Simulation summary

With DFT (r2SCAN), we obtain for BiZn2O2(PO4) [Pnma] a formation enthalpy of -1.9 eV atom⁻¹.
Calculations on RbNaTaBr6 [#163] with r²SCAN+rVV10 yield an unsigned on-site spin magnetic moment (Ta, w/ SOC) of 0.60 μB and a total spin magnetic moment with spin-orbit coupling of 0.98 μB per formula unit.
With DFT (r2SCAN), we obtain for LaNi4B(10-11) surface [#191] (a half-occupied layer of La termination above Ni) a surface energy of 1.8 J/m2.
With DFT (r2SCAN), we obtain for In deposited on AlSb (001) an interfacial energy of 0.331 J/m2.
With r²SCAN+U, we obtain for HgZnCoF6 [P-31c] a number of electrons in occupied 5d states per Hg atom of 9.9, an occupied Hg 5d band center relative to the valence band maximum of -4.74 eV, a number of electrons in occupied 3d states per Zn atom of 10, an occupied Zn 3d band center relative to the valence band maximum of -4.08 eV, a number of electrons in occupied 3d states per Co atom of 7.1 and an occupied Co 3d band center relative to the valence band maximum of -2.07 eV.
Calculations on orthorhombic GeSe (100) on an orthorhombic Ba3P4 (010) substrate with r²SCAN+rVV10 with HSE06 band edges yield a valence-band offset (GeSe minus Ba3P4) of -0.307 eV and a conduction-band offset (GeSe minus Ba3P4) of -0.0455 eV.
With r²SCAN+U+rVV10, we obtain for CsTi2Cl7 [#13] a Cs phonon band center of 53 cm^-1, a Ti phonon band center of 231 cm^-1 and a Cl phonon band center of 177 cm^-1.
Calculations on monolayer MoSi2N4 on Sc(0001) with r²SCAN+rVV10 yield a W_ad (unrelaxed) of 0.783 J/m2, a height of the monolayer above the substrate surface of 2.32 Å, a work function Φ of the contact of 3.61 eV and a change in E_vac after adding the 2D layer of -0.301 eV.
Calculations on HfFeCo2B [#123] with DFT (r2SCAN) yield a volume scaling exponent of the magnetic moment of 6.32 and a bulk modulus of elasticity of 193 GPa.
Calculations on Mg4PdCu2 [#166] with DFT (r2SCAN) yield an absorption cross section per unit volume of a small sphere in water from 400 to 700 nm of 22 μm²/μm³ and an absorption cross section per unit volume of a small sphere in water from 700 to 1350 nm of 2.8 μm²/μm³.
With hybrid DFT (HSE06), we obtain for the (V_La–Ge_La) defect complex in hexagonal La2O3 (remark: some electrons of Ge_La–v_La(-6) may be the host's own; Ge_La–v_La(-6) may not be converged; Ge_La–v_La can rearrange into a lower defect; the host may rearrange around Ge_La–v_La(-6)) a net magnetic moment of the defect with charge -6 of 0 μB.
Calculations on ZnNiF4 [#65] with r²SCAN+U yield an electric field gradient V_zz at Zn of 1.65 ×10²¹ V/m², an asymmetry parameter of the electric field gradient at Zn of 0.29, a magnitude of the Zn quadrupole coupling constant of 4.87 MHz, a highest nuclear quadrupole resonance frequency of zinc of 1.44 MHz, an electric field gradient V_zz at Ni of -1.18 ×10²¹ V/m² and an asymmetry parameter of the electric field gradient at Ni of 0.29.